DFT results

PET-OMat-S (machine-learned potential) run on Cr4AgHgSe8 [F-43m] finished: volume of the conventional unit cell = 1260 Å³, number of atoms in the cell = 56
r2SCANh run on Zr2HfO6 [Immm] finished: volume of the conventional unit cell (Z = 2) = 195.3 Å³
GGA-PBE run on MnCrTe2 [R3m] finished: volume of the conventional unit cell (hexagonal axes, Z = 3) = 376.5 Å³
PET-OMat-S (machine-learned potential) run on CrRh2 [I41/amd] finished: volume of the conventional unit cell = 324.8 Å³, number of atoms in the cell = 24
r²SCAN run on Sn2CdPbSe4 [Pmmm] finished: volume of the conventional unit cell (Z = 1) = 213.6 Å³
MACE-MPA-0 (machine-learned potential) run on LaNaSe2 [R-3m] finished: volume of the conventional unit cell (hexagonal axes) = 351.2 Å³, number of formula units Z = 3
GGA-PBEsol run on GdYPt2Sn2 [R3m] finished: volume of the conventional unit cell (hexagonal axes) = 428.1 Å³, number of atoms in the cell = 18
r2SCAN+rVV10 run on Zr3S2Se4 [P-3m1] finished: volume of the conventional unit cell = 222.2 Å³, number of formula units Z = 1